* PtPd5Ge2Si in No. 6: MACE-MPA-0 (machine-learned potential) conventional cell volume (Z = 1) 137.2 Å³
* Sr2FeAuO6 in No. 12: r2SCAN+U unit cell volume 246.4 Å³, number of atoms in the cell 20
* Zr2VMo2Ir in Cmcm: GGA-PBEsol cell volume (Z = 4) 406.0 Å³, volume per atom 16.92 Å³
* CuMnSb in I-4m2: SevenNet-0 (machine-learned potential) cell volume V (6 atoms) 113.9 Å³, volume per atom 18.98 Å³
* InSeO3F in P21/m: HSE06 cell volume V 181.0 Å³, number of formula units Z 2
* La6WN8 in Fm-3m: r²SCAN unit cell volume (Z = 4) 1070 Å³
* ZnTa2O6 in C2: GGA-PBEsol conventional cell volume 223.1 Å³, number of formula units Z 2
* BaMgSnS4 in No. 40: r2SCAN+rVV10 cell volume V 766.4 Å³, number of formula units Z 4
* Ti2TcNi2Ga in No. 164: r²SCAN cell volume V 79.80 Å³, number of formula units Z 1
* Y4PdIn12 in No. 229: r²SCAN volume of the unit cell (Z = 2) 819.4 Å³
* KBa4Bi3O in No. 140: r²SCAN volume of the unit cell (Z = 4) 1383 Å³, volume per atom 38.41 Å³
* Ca4CdPb2 in No. 166: PET-MAD-S 1.6 (machine-learned potential) unit cell volume (hexagonal axes) 670.1 Å³, number of formula units Z 3
* CsPdSi in No. 129: r2SCAN+rVV10 unit cell volume (Z = 2) 166.7 Å³
* LiSrBrCl2 in P21/m: r2SCAN+rVV10 unit-cell volume (Z = 2) 276.1 Å³
* ScRuIn2 in No. 63: r²SCAN volume of the unit cell 316.6 Å³, number of atoms in the cell 16
* Bi2MoO6 in P21/c: BLYP (remark: it relaxed far from the starting structure) conventional cell volume 2487 Å³, number of formula units Z 16
* Pt8GeSi7 in No. 6: SevenNet-0 (machine-learned potential) unit cell volume 251.0 Å³, number of formula units Z 1
* InBN2 in No. 156: PW91 cell volume 42.68 Å³, number of formula units Z 1
* Ca2LaSc in P4mm: WC unit-cell volume 136.3 Å³, number of formula units Z 1
* Cd(IO3)2 in C2/c: r2SCAN+rVV10 volume of the conventional unit cell (Z = 4) 509.8 Å³, volume per atom 14.16 Å³
* SrCuZn in No. 129: r2SCAN+rVV10 cell volume V (6 atoms) 138.1 Å³
* Hf2W2CN2 in No. 44: GGA-PBEsol cell volume 167.2 Å³, number of atoms in the cell 14, volume per atom 11.94 Å³
* Sr5Mn5O13 in No. 83: r2SCAN+U unit cell volume (23 atoms) 283.4 Å³, volume per atom 12.32 Å³
* EuLiTeF in P4/nmm: HSE06 unit cell volume 175.7 Å³, number of formula units Z 2